formula, space group, method, remark, result
molybdenum gallium arsenide MoGaAs, P4/nmm, PET-OMat-S (machine-learned potential), -, cell volume (6 atoms) 96.56 Å³
NaRuOBr4, C2/m, r²SCAN+rVV10, -, unit cell volume (14 atoms) 329.6 Å³
intermetallic WMo, Cmmm, DFT (r2SCAN), -, conventional cell volume 63.38 Å³; number of formula units Z 2; volume per atom 15.85 Å³
TiO2-II, -, PET-OMAD-S (machine-learned potential), -, conventional cell volume (Z = 4) 121.5 Å³
GeSi2, I-4m2, DFT (PBEsol), -, unit cell volume (Z = 4) 251.9 Å³; volume per atom 20.99 Å³
gamma-GaSe, R3m, r²SCAN+D4, -, "conventional cell volume (hexagonal axes, Z = 6) 295.8 Å³; volume per atom 24.65 Å³"
cotunnite-type ThS2, -, BLYP, -, unit cell volume 289.3 Å³; number of atoms in the cell 12
intermetallic Sr2RuCuZn6, C2/m, hybrid DFT (HSE06), -, conventional cell volume 426.7 Å³; number of atoms in the cell 20
Sc3InN4, I4/mmm, DFT (PBEsol), -, conventional cell volume 183.9 Å³; number of atoms in the cell 16
calcium zinc germanide Ca2Zn3Ge, Pmc21, PET-OMat-S (machine-learned potential), -, unit-cell volume (Z = 2) 254.7 Å³
intermetallic Mn3Fe3PtNi, P4mm, N12, doubtful, unit cell volume 89.04 Å³; number of atoms in the cell 8
Ti4SnSb, I4mm, DFT (r2SCAN), -, volume of the conventional unit cell 228.5 Å³; number of atoms in the cell 12
Lu6RuTe2, P-62m, DFT (PBE), -, unit cell volume (9 atoms) 227.8 Å³
magnesium indium selenide MgIn2Se4, C2/m, r²SCAN+rVV10, -, volume of the unit cell 1148 Å³; number of atoms in the cell 42
Zr3Mo3Ge2Si, P-62m, MACE-MPA-0 (machine-learned potential), -, cell volume (Z = 1) 155.1 Å³
lanthanum bismuth tin sulfide LaBiSnS5, Pnma, r²SCAN+rVV10, -, unit cell volume (32 atoms) 724.5 Å³